DFT results

Formula	Space group	System	Method	Remark	Result	experimental value
zinc-blende MgSe	F-43m	-2.25% biaxial strain in the (110) plane	DFT (PBEsol)	doubtful	mean lattice thermal conductivity at 300 K 16.58 W/(m K); mean lattice thermal conductivity at 300 K with a single isotope of each element 17.63 W/(m K)	-
wurtzite beryllium monoxide	P63mc	+2% biaxial strain in the (10-10) plane	PET-OMAD-S+D3(BJ) (machine-learned potential)	-	mean lattice thermal conductivity at 300 K 310.6 W/(m K); lattice thermal conductivity across the c axis at 300 K 317.1 W/(m K); lattice thermal conductivity along the c axis at 300 K 297.7 W/(m K); mean lattice thermal conductivity at 300 K with a single isotope of each element 317.0 W/(m K)	unstrained BeO (P63mc): thermal conductivity 250 W/(m K) (substrate); unstrained BeO (bromellite, P63mc): thermal conductivity 370 W/(m K) (in the basal plane); unstrained BeO (wurtzite, P63mc): thermal conductivity 250 W/(m K) (ceramic)
CdAsP	I212121	-	DFT (r2SCAN)	-	mean lattice thermal conductivity at 300 K 4.334 W/(m K); mean lattice thermal conductivity at 300 K with a single isotope of each element 4.377 W/(m K)	-
CdMg2O3	P-3m1	at 4 GPa	PET-OMat-S (machine-learned potential)	-	mean lattice thermal conductivity at 300 K 9.381 W/(m K); lattice thermal conductivity across the c axis at 300 K 10.44 W/(m K); lattice thermal conductivity along the c axis at 300 K 7.264 W/(m K); mean lattice thermal conductivity at 300 K with a single isotope of each element 9.679 W/(m K)	-
Ga3SbN2	Cmc21	-	DFT (r2SCAN)	-	mean lattice thermal conductivity at 300 K 19.45 W/(m K); mean lattice thermal conductivity at 300 K with a single isotope of each element 20.07 W/(m K)	-
InTaO4 (indium orthotantalate)	Cmmm	-	DFT (PBEsol)	-	mean lattice thermal conductivity at 300 K 14.11 W/(m K); mean lattice thermal conductivity at 300 K with a single isotope of each element 14.12 W/(m K)	-
SrNaSeCl	R3m	-	DFT (r2SCAN)	-	mean lattice thermal conductivity at 300 K 2.113 W/(m K); lattice thermal conductivity across the c axis at 300 K 2.577 W/(m K); lattice thermal conductivity along the c axis at 300 K 1.185 W/(m K); mean lattice thermal conductivity at 300 K with a single isotope of each element 2.125 W/(m K)	-
Ba2STe	R-3m	-	PET-OMAD-S (machine-learned potential)	-	mean lattice thermal conductivity at 300 K 2.647 W/(m K); lattice thermal conductivity across the c axis at 300 K 2.356 W/(m K); lattice thermal conductivity along the c axis at 300 K 3.231 W/(m K); mean lattice thermal conductivity at 300 K with a single isotope of each element 2.668 W/(m K)	-
ordered Na2S0.5Se0.5	R-3m	-	PET-OMAD-S (machine-learned potential)	-	mean lattice thermal conductivity at 300 K 2.610 W/(m K); lattice thermal conductivity across the c axis at 300 K 2.708 W/(m K); lattice thermal conductivity along the c axis at 300 K 2.412 W/(m K); mean lattice thermal conductivity at 300 K with a single isotope of each element 2.623 W/(m K)	-
InGa7Sb8	F-43m	-	DFT (PBEsol)	-	mean lattice thermal conductivity at 300 K 16.78 W/(m K); mean lattice thermal conductivity at 300 K with a single isotope of each element 16.99 W/(m K)	Ga0.875In0.125Sb (alloy, F-43m): thermal conductivity 0.08 W/(cm K) (polycrystal, 300 K)
Ta2O5	Pmmn	-	DFT (PBEsol)	doubtful: two programs disagree under PBEsol	mean lattice thermal conductivity at 300 K 11.47 W/(m K); mean lattice thermal conductivity at 300 K with a single isotope of each element 11.48 W/(m K)	Ta2O5 (phase not stated): thermal conductivity 0.2 W/(m K) (thin film coating, photothermal displacement)
Al3Ga2InN6	P3m1	-	PET-OMat-S (machine-learned potential)	-	mean lattice thermal conductivity at 300 K 84.40 W/(m K); lattice thermal conductivity across the c axis at 300 K 102.1 W/(m K); lattice thermal conductivity along the c axis at 300 K 49.01 W/(m K); mean lattice thermal conductivity at 300 K with a single isotope of each element 87.22 W/(m K)	-